DFT results

With r2SCAN0, we obtain for Sc11Ga20TcO48 in F222, orthorhombic (remark: the magnetic order is undecided) a magnetic moment of 4.0 μB/formula unit.